First-principles data

Q: What does DFT (LDA) give for ordered In0.5Ga0.5P0.25As0.75 (P1)?
A: The calculated HOMO-LUMO energy gap ΔEHL is 0.041 eV.

Q: What does r2SCAN+rVV10 with HSE06 band edges give for the Nd_Ca defect in Ca5MgTe6 (C2/m) (site 4g at 0 0.33 0, in the growth that favours it most)?
A: The defect formation energy E^f for a mid-gap Fermi level is -0.35 eV.

Q: What does DFT-r2SCAN give for ordered ScHf2.5Zr2.5 (C2/m)?
A: The shortest Hf–Hf bond length is 3.13 Å, the dNN(Hf–Zr) is 3.15 Å, the shortest Zr–Zr bond length is 3.15 Å and the dNN(Sc–Zr) is 3.18 Å.

Task: estimate the DFT-HSE06 result for Li3Co2H9 (P63/mmc).
Answer: calculated minimum direct band gap 3.51 eV and calculated SOC-corrected band gap 3.38 eV

Task: estimate the r2SCAN+rVV10 result for NaOs2Br8 (P-1).
Answer: E_hull 23 meV/atom, cohesive energy per atom 3.22 eV/atom, crystal density 5.64 g cm⁻³ and SOC-corrected formation energy -0.477 eV/atom

Q: What does r2SCAN+rVV10 give for CsBiMgTe3 (P21/m)?
A: The electron effective mass is 0.32 m₀.

Q: What does DFT-r2SCAN give for PbZr3O2 (C2/m)?
A: The magnetic moment per atom is 0.00 μB per atom.

Task: estimate the DFT-r2SCAN result for BaAu2F8 (I-4).
Answer: single-axis rms displacement u_rms (Ba, 0 K) 0.043 Å, single-axis rms displacement u_rms (Au, 0 K) 0.040 Å and single-axis rms displacement u_rms (F, 0 K) 0.075 Å

Q: What does PET-MAD-S 1.6 (machine-learned potential) give for K2HgF5 (P4/mmm) (remark: doubtful: the cell is unstable against strain in DFT)?
A: The C11 is 33.28 GPa, the C12 is 6.62 GPa, the C13 is 14.49 GPa, the C33 is 77.71 GPa and the C44 is -33.10 GPa.

Task: estimate the r2SCAN+SOC result for vanadium(V) oxide (C2/m).
Answer: intrinsic σ/τ along the most conductive axis at 900 K 0.00016 ×10¹⁸ per Ω m s, relaxation-time-normalized conductivity at 900 K (undoped, second-highest principal value) 8.8e-05 ×10¹⁸ per Ω m s and undoped electrical conductivity over relaxation time along the third principal axis at 900 K 4.1e-05 ×10¹⁸ per Ω m s

Q: What does optB88-vdW give for C15 TaCr2?
A: The minimum optical phonon frequency ω_min at the Γ point (imaginary modes negative) is 146.8 1/cm.

Q: What does the study of a defect (r2SCAN, along one configuration coordinate) give for Ga on Ge's site in AgInGeS4 (I-4)?
A: The room-temperature spectral width of the acceptor emission is 0.17 eV.

Q: What does HSEsol give for Be2Ge2Sb3P (C2)?
A: The V/N is 22.5 Å³ per atom.

Q: What does r2SCAN+rVV10 give for the (100) surface of germanium diselenide (Fdd2) (top layer half a layer of Ge, then Se)?
A: The energy of occupied surface states above the valence band maximum is 0.54 eV and the scalar surface stress ½ Tr f (positive if tensile) is 0.0 N/m.

Q: What does r2SCAN+rVV10 give for La2Mg2Te5 (P-4m2)?
A: The crystal density is 5.13 g cm⁻³, the signed distance to the hull of all other phases (positive above) is 31 meV/atom and the cohesive energy per atom is 4.21 eV/atom.

Q: What does DFT-r2SCAN give for ZnCd4SSe4 (Imm2) (+4.5% shear strain between [100] and [010])?
A: The minimum optical phonon frequency ω_min at the Γ point (imaginary modes negative) is 34.01 1/cm.

Q: What does DFT-PBEsol give for CdPt2Si2 (C2/m)?
A: The mean density of states in a window of roughly ±0.2 eV centred on EF is 0.327 states/eV per atom, the modulus of rigidity (Hill average) is 54.20 GPa, the Young's modulus (Voigt–Reuss–Hill average) is 145.2 GPa, the polycrystalline Poisson's ratio ν (Hill average) is 0.340, the polycrystalline longitudinal sound velocity is 4.480 km s⁻¹ and the shear sound speed (polycrystalline) is 2.208 km s⁻¹.

Q: What does DFT-r2SCAN give for Ni4AuIn (C2/m)?
A: The crystal density is 11.55 g cm⁻³, the average nearest-neighbor distance ⟨dNN⟩ is 2.553 Å, the a is 8.587 Å, the lattice parameter b is 3.517 Å, the lattice parameter c is 5.488 Å and the ∠(a, c) of the conventional cell is 108.5 degrees.

Q: What does DFT-r2SCAN give for the (0001) surface of Li2SrZn2Si2 (R-3m)?
A: The work function φ is 2.74 eV.

Q: What does DFT-r2SCAN give for Tm2NiSn6 (Cmmm)?
A: The density of states at the Fermi energy including spin-orbit interaction is 0.32 per eV per atom.

Task: estimate the optB88-vdW result for Mn2SiO4 (Pnma).
Answer: E_f -2.16 eV/atom
Experiment gives it a formation enthalpy of -1730.5 kJ/mol (298 K).

Task: estimate the DFT-r2SCAN result for GdF3 (Pnma) (at 300 K).
Answer: lattice contribution to the thermal conductivity parallel to a 4.4 W/m·K, lattice thermal conductivity along [010] 4.5 W/m·K and LTC along the c-axis 3.3 W/m·K

Task: estimate the r2SCAN+rVV10 result for Cs2TlMgCl5 (Immm).
Answer: EFG tensor eigenvalue Vzz for Cs -8.79 ×10²¹ V/m², EFG asymmetry (Cs) 0.10, magnitude of the Cs quadrupole coupling constant 0.729 MHz, highest-frequency Cs NQR line 0.156 MHz, EFG tensor eigenvalue Vzz for Tl 4.64 ×10²¹ V/m² and EFG asymmetry (Tl) 0.60

Task: estimate the HSEsol result for Cs2SnHgI6 (R-3).
Answer: calculated energy band gap 0.00 eV